Compound & Space group & System & Functional & Calculated bandgap [eV] \\
\hline
Re3S4Cl & P-1 & +1.5% biaxial strain in the (001) plane & PBE0@PBE & 2.68 \\
trigonal HfAs2O6F2 & P-3 & - & evGW0 & 8.35 \\